Computed values

Q: What does r2SCAN+rVV10 give for monoclinic InCs6As3 in P2_1/m?
A: The hole mass (along c) is 1.9 m_e, the hole mass (along b) is 5.4 m_e and the hole mass (normal to the bc plane) is 7.8 m_e.

Task: estimate the r²SCAN result for trigonal MgBiLiF6 in P-31c.
Answer: hole mass (in the ab plane) 2.0 m_e and hole mass (along c) 1.0 m_e

Q: What does r2SCAN+rVV10 give for monoclinic VPuRbS4 in P2_1/m?
A: The hole mass (along b) is 7.1 m_e, the hole mass (at 13° from a) is 8.2 m_e and the hole mass (at 13° from the normal to the ab plane) is 39 m_e.

Task: estimate the r²SCAN result for monoclinic YP7 in P2_1/c.
Answer: hole mass (at 7° from c) 0.50 m_e, hole mass (at 7° from the normal to the bc plane) 0.85 m_e and hole mass (along b) 2.4 m_e

Task: estimate the r²SCAN result for paraelectric Al2BaO4.
Answer: hole mass (in the ab plane) 19 m_e and hole mass (along c) 1.5 m_e

Q: What does r2SCAN+U give for monoclinic ZnFe2Se4O12 in Pc?
A: The hole mass (along b) is 2.9 m_e, the hole mass (along a) is 8.4 m_e and the hole mass (normal to the ab plane) is 41 m_e.

Task: estimate the r2SCAN+rVV10 result for monoclinic C6H4Cl2O2S in P2_1/c.
Answer: hole mass (along b) 3.5 m_e and hole mass (along a) 8.7 m_e

Q: What does r²SCAN give for monoclinic AlCuSrS3 in P2_1/m?
A: The hole mass (along b) is 0.42 m_e, the hole mass (at 6° from the normal to the bc plane) is 6.3 m_e and the hole mass (at 6° from c) is 24 m_e.

Q: What does r²SCAN give for tetragonal CrCu2SiS4 in I-42m?
A: The hole mass (in the ab plane) is 0.60 m_e and the hole mass (along c) is 1.0 m_e.

Task: estimate the r2SCAN+rVV10 result for orthorhombic MnSr2As2 in Ibam.
Answer: hole mass (along b) 0.80 m_e, hole mass (along a) 2.1 m_e and hole mass (along c) 3.1 m_e

Q: What does r2SCAN+rVV10 give for Rb2K3AuP2 in P63/mmc?
A: The hole mass (in the ab plane) is 2.2 m_e and the hole mass (along c) is 1.5 m_e.

Q: What does r²SCAN give for RbBi3O4I2 in Amm2?
A: The hole mass (along a) is 0.70 m_e and the hole mass (along b) is 0.76 m_e.